DFT results

formula & space group & theory & remark & result \\
\hline
rock-salt zinc oxide & - & DFT (r2SCAN) & - & rms vibrational amplitude of zinc along a single axis at T = 0 K 0.041 Å; rms vibrational amplitude of oxygen along a single axis at T = 0 K 0.057 Å \\
Zr₅Si₂Bi₂ & Cmce, orthorhombic & DFT (r2SCAN) & - & electric field gradient (EFG) V_zz at silicon nuclei 2.17 ×10²¹ V/m²; EFG asymmetry (Si) 0.24; electric field gradient (EFG) V_zz at bismuth nuclei 17.7 ×10²¹ V/m²; EFG asymmetry (Bi) 0.35; magnitude of the Bi quadrupole coupling constant 180 MHz; highest ν_NQR(Bi) 29.7 MHz \\
TaY₃O₇ & Cmcm, orthorhombic & DFT (r2SCAN) & - & mean optical dielectric constant 4.24 \\
AuBaSbSe₃ & P2₁/m, monoclinic & r²SCAN+rVV10 & - & occupation n_5p per Sb atom 2.4; occupation n_4p per Se atom 4.8; occupied Se 4p band center relative to the valence band maximum -2.89 eV \\
CsSb₄O₆Cl & P6/mmm, hexagonal & hybrid DFT (HSE06) & - & calculated E_g^dir 4.17 eV; calculated band gap with SOC 4.05 eV \\
a-Zr₀.₃₆Hf₀.₂₆Al₀.₂₃Y₀.₁₅Ox & - & r²SCAN+rVV10 & a learned potential made the glass & vibrational specific heat (harmonic, T = 500 K) 0.486 J/(g K); vibrational specific heat (harmonic, T = 600 K) 0.503 J/(g K) \\
PtCoSc₂ & Fm3̄m, cubic & r²SCAN + spin-orbit coupling & - & local orbital moment on Sc for spin quantisation along the a axis -0.016 Bohr magnetons; local orbital moment on Co for spin quantisation along the a axis 0.040 Bohr magnetons; local orbital moment on Pt for spin quantisation along the a axis 0.036 Bohr magnetons \\
Zr₂GdF₁₁ & Ibam, orthorhombic & DFT (r2SCAN) & - & saturation magnetic polarisation J_s 0.39 T \\
ZnTe(110) with a GaSb(110) overlayer & - & r²SCAN+rVV10 & - & separation work 1.07 J/m²; minimum atom–atom distance between film and substrate 2.59 Å; interface dipole -0.0324 eV \\
Tl3PmDy2S6 & C2/m & r²SCAN+rVV10 & - & heat of formation -1.7 eV atom⁻¹ \\
Zn4P2ClI & R-3m & DFT (r2SCAN) & - & heat of formation -0.3 eV atom⁻¹ \\
(0 0 1)-oriented O-AlNbTi₂ surface & - & DFT (r2SCAN) & on (001), next to Nb and Ti & dissociation barrier of adsorbed NH₃ (r2SCAN) 0.44 eV; E_TS for NH₃ dissociation in r2SCAN -0.62 eV \\